## Al$_{3}$Co$_{3}$Cu [Cm]
r²SCAN results
remark: doubtful
volume of the unit cell (Z = 2): 175.0 Å³
volume per atom: 12.50 Å³

## BaHgSe$_{2}$ [I4/mcm]
r2SCAN+rVV10 results
volume of the unit cell: 505.6 Å³
number of atoms in the cell: 16
volume per atom: 31.60 Å³

## NiCu5 [C2/m]
GGA-PBEsol results
volume of the unit cell (Z = 2): 133.7 Å³

## Br$_{3}$GeLi [Pna2$_{1}$]
r²SCAN results
volume of the unit cell: 645.0 Å³
number of formula units Z: 4

## As$_{2}$BaCaSr [Cmc2$_{1}$]
PET-OMAD-S (machine-learned potential) results
volume of the unit cell: 654.2 Å³
number of formula units Z: 4

## In$_{3}$N$_{2}$P [P3m1]
PET-OMat-S (machine-learned potential) results
volume of the unit cell: 115.2 Å³
number of atoms in the cell: 6

## F$_{5}$H$_{4}$Li [I4/m]
r2SCAN+rVV10 results
volume of the unit cell (Z = 2): 162.6 Å³

## Lu$_{2}$MnO$_{6}$Rh [P-1]
HSE results
volume of the unit cell (Z = 2): 219.0 Å³